Within PBEsol+U+V (U and V by linear response), TiV15O24 (P1) (element: V) is found to have a PBEsol+U+V band gap of 2.10 eV.